1. monoclinic ErTmAg2S4 (P2/m): r2SCAN+rVV10 mean electron mass 1.10 electron masses